Computed values

* Ra2PtScO6 (Fm-3m, cubic): r²SCAN energy above the ground-state hull 0.0 meV atom⁻¹, cohesive energy of the solid 5.38 eV/atom, total density of states (TDOS) at EF 0.50 per eV per atom, γ_band 11.8 mJ/(mol K²), density ρ 9.29 g cm⁻³, formation energy with SOC -2.430 eV/atom
* CePu2O4 (Fd-3m): r2SCAN+U energy above the ground-state hull 145 meV atom⁻¹, total density of states (TDOS) at EF 0.48 per eV per atom, γ_band 7.98 mJ/(mol K²), density ρ 9.11 g cm⁻³, total DOS at the Fermi energy calculated with SOC 0.44 per eV per atom
* Sr2Pb3 (P4/mbm, tetragonal): r²SCAN energy above the ground-state hull 11 meV atom⁻¹, cohesive energy of the solid 3.01 eV/atom, total density of states (TDOS) at EF 0.50 per eV per atom, γ_band 5.90 mJ/(mol K²), density ρ 7.58 g cm⁻³, formation energy with SOC -0.651 eV/atom
* Y3Mg3PtGa2 (P-62m, hexagonal): r²SCAN energy above the ground-state hull 0.0 meV atom⁻¹, cohesive energy of the solid 3.93 eV/atom, total density of states (TDOS) at EF 0.56 per eV per atom, γ_band 11.88 mJ/(mol K²), density ρ 5.62 g cm⁻³, formation energy with SOC -0.724 eV/atom
* LaIrZn3 (Cmcm, orthorhombic): r²SCAN energy above the ground-state hull 52 meV atom⁻¹, cohesive energy of the solid 3.55 eV/atom, total density of states (TDOS) at EF 0.47 per eV per atom, γ_band 5.50 mJ/(mol K²), density ρ 9.21 g cm⁻³, formation energy with SOC -0.446 eV/atom
* Sr8NiMn2N8 (C2/m, monoclinic): r²SCAN energy above the ground-state hull 0.0 meV atom⁻¹, cohesive energy of the solid 4.20 eV/atom, total density of states (TDOS) at EF 0.24 per eV per atom, γ_band 10.8 mJ/(mol K²), density ρ 4.57 g cm⁻³
* MgZr2Au (P4mm, tetragonal): r²SCAN energy above the ground-state hull 56 meV atom⁻¹, cohesive energy of the solid 4.47 eV/atom, total density of states (TDOS) at EF 0.40 per eV per atom, γ_band 3.76 mJ/(mol K²), density ρ 7.94 g cm⁻³, formation energy with SOC -0.349 eV/atom
* VNi14Pt (P4/mmm): r²SCAN energy above the ground-state hull 62 meV atom⁻¹, cohesive energy of the solid 4.75 eV/atom, total density of states (TDOS) at EF 1.40 per eV per atom, γ_band 53.0 mJ/(mol K²), density ρ 10.1 g cm⁻³, formation energy with SOC -0.034 eV/atom
* KInH (R-3m, rhombohedral): r2SCAN+rVV10 energy above the ground-state hull 0.0 meV atom⁻¹, cohesive energy of the solid 2.24 eV/atom, total density of states (TDOS) at EF 0.013 per eV per atom, γ_band 0.09 mJ/(mol K²), density ρ 3.32 g cm⁻³
* Mn2CoPtN (P4/mmm, tetragonal): r²SCAN energy above the ground-state hull 65 meV atom⁻¹, cohesive energy of the solid 4.81 eV/atom, total density of states (TDOS) at EF 0.37 per eV per atom, γ_band 4.35 mJ/(mol K²), density ρ 10.46 g cm⁻³, formation energy with SOC -0.462 eV/atom
* Pt4Ag (I4/mmm, tetragonal): r²SCAN energy above the ground-state hull 39 meV atom⁻¹, cohesive energy of the solid 5.11 eV/atom, total density of states (TDOS) at EF 1.13 per eV per atom, γ_band 13.25 mJ/(mol K²), density ρ 18.85 g cm⁻³, formation energy with SOC 0.009 eV/atom
* YNi4Cu8 (I4/mmm, tetragonal): r²SCAN energy above the ground-state hull 35 meV atom⁻¹, cohesive energy of the solid 4.24 eV/atom, total density of states (TDOS) at EF 0.48 per eV per atom, γ_band 14.7 mJ/(mol K²), density ρ 8.54 g cm⁻³
* RuPt2Al4 (R-3m, rhombohedral): r²SCAN energy above the ground-state hull 0.0 meV atom⁻¹, cohesive energy of the solid 5.60 eV/atom, total density of states (TDOS) at EF 0.24 per eV per atom, γ_band 4.06 mJ/(mol K²), density ρ 9.43 g cm⁻³, formation energy with SOC -1.013 eV/atom
* CaRh2Ge2 (I4/mmm, tetragonal): r²SCAN energy above the ground-state hull 0.0 meV atom⁻¹, cohesive energy of the solid 5.01 eV/atom, total density of states (TDOS) at EF 0.27 per eV per atom, γ_band 3.25 mJ/(mol K²), density ρ 7.27 g cm⁻³
* Zr4SbAs2P (P-6m2, hexagonal): r²SCAN energy above the ground-state hull 69 meV atom⁻¹, cohesive energy of the solid 5.55 eV/atom, total density of states (TDOS) at EF 0.28 per eV per atom, γ_band 5.36 mJ/(mol K²), density ρ 6.59 g cm⁻³, formation energy with SOC -1.251 eV/atom
* La6Bi3TeSe2 (C2/m, monoclinic): r2SCAN+rVV10 energy above the ground-state hull 32 meV atom⁻¹, cohesive energy of the solid 5.11 eV/atom, total density of states (TDOS) at EF 0.44 per eV per atom, γ_band 12.5 mJ/(mol K²), density ρ 7.30 g cm⁻³, formation energy with SOC -1.695 eV/atom